First-principles data

| compound | symmetry | case | functional | result |
|---|---|---|---|---|
| La2CuAu3 | Fmmm | - | DFT (r2SCAN) | colour CIELAB (L*) 76; colour CIELAB (a*) 13; colour CIELAB (b*) 4; colour CIELAB (C*) 14 |
| La$_{6}$FeBr$_{10}$ | #76 | - | r2SCAN+rVV10 | calculated least direct gap 0.83 eV |
| MnFeNiGa | #216 | at 10 GPa | PBEsol+DMFT | largest lasting moment of a d shell in the paramagnet 3.005 μB; largest instantaneous moment of a d shell 3.286 μB |
| Pnma YCuS2(001) on P21/m PbTi3O7(101) | - | - | r2SCAN+rVV10 | work of separation 0.77 J/m²; shortest distance across 2.06 Å; interface dipole 1.19 eV |
| WSi2N4 on HfSe3 | - | - | r2SCAN+rVV10 | binding energy 18.53 meV/Å²; spacing 3.417 Å; interface dipole -0.086 eV |
| C16H14K2N6O5 | C2 | electrons | HSE06+SOC | highest power factor over relaxation time (300 K) 2.9 ×10¹⁰ W/(m K² s); highest power factor over relaxation time (600 K) 3.9 ×10¹⁰ W/(m K² s); highest power factor over relaxation time (900 K) 3.9 ×10¹⁰ W/(m K² s) |
| NbNiSb | #62 | - | DFT (r2SCAN) | mean interband ε2 from 800 to 2500 nm 40 |
| Li$_{4}$Pu$_{3}$SbS$_{8}$ | #166 | - | DFT (r2SCAN) | nearest neighbours (Li–S) 2.75 Å; nearest neighbours (Sb–S) 2.76 Å; nearest neighbours (Pu–S) 2.78 Å |